Computed values

- ordered Hf$_{0.5}$Ti$_{0.5}$PtS$_4$ (C2/m, #12): DFT-PBE cell volume (24 atoms) 501.3 Å³
- Gd$_2$BeSi$_2$ (P4/mbm, #127): DFT-r2SCAN unit cell volume (10 atoms) 199.3 Å³
- HfZrNb$_2$W$_2$ (Pmma, #51): MACE-MPA-0 (machine-learned potential) conventional cell volume 231.3 Å³, number of formula units Z 2
- UB$_2$ (P6/mmm, #191): DFT-PBE volume of the conventional unit cell (Z = 1) 33.12 Å³
- Ca$_3$PdAg$_2$ (Cmmm, #65): DFT-r2SCAN cell volume V (Z = 4) 571.7 Å³, volume per atom 23.82 Å³
- MgNiGe (P4/nmm, #129): r2SCAN+rVV10 unit cell volume 92.46 Å³, number of atoms in the cell 6
- AlBN2 (P3m1): DFT-PBEsol volume of the unit cell 32.96 Å³, number of formula units Z 1
- Co$_3$Ir (P6$_3$/mmc, #194): OFR2 unit cell volume (Z = 2) 90.96 Å³, volume per atom 11.37 Å³
- MgSnF$_6$ (R$\bar{3}$, #148): r2SCAN-L unit-cell volume (hexagonal axes, Z = 3) 312.9 Å³
- TaVO5 (C2/m): DFT-PBE volume of the unit cell (Z = 4) 459.2 Å³
- C$_{18}$H$_{32}$Cl$_2$N$_{12}$O$_4$Zn (P$\bar{1}$, #2): r2SCAN+rVV10 unit-cell volume 659.6 Å³, number of atoms in the cell 69
- CuPt-ordered InAlP$_2$: DFT-PBE unit cell volume (hexagonal axes) 281.6 Å³, number of formula units Z 3
- Cs$_3$Rb$_5$(SeH)$_4$I$_4$ (R3m, #160): r2SCAN+rVV10 cell volume (hexagonal axes) 2301 Å³, number of formula units Z 3
- SrCrO4 (P21/c): DFT-r2SCAN unit-cell volume 343.7 Å³, number of formula units Z 4
- Rb$_2$YBiS$_4$ (P2/c, #13): r2SCAN+rVV10 unit cell volume (Z = 2) 442.7 Å³
- Ti2Cd (I4/mmm): PET-OMat-S (machine-learned potential) unit-cell volume (6 atoms) 110.8 Å³